First-principles data

r2SCAN+rVV10 predicts that a (011) slab of LaCu3S3 (Pnma) has a surface energy per unit area of 0.7 J/m².
r2SCAN+U predicts that a (10-14) slab of CaFe2O(BO3)2 (R32) (O termination above Fe) has a surface energy per unit area of 0.7 J/m².
r²SCAN gives the (01-12) surface of CaFe2I8 (P-3m1) a surface energy per unit area of 0.1 J/m².
r²SCAN gives a (111) slab of Ba2CaRuO6 (Fm-3m) (a half layer of Ca termination above Ba) a surface energy per unit area of 1.1 J/m².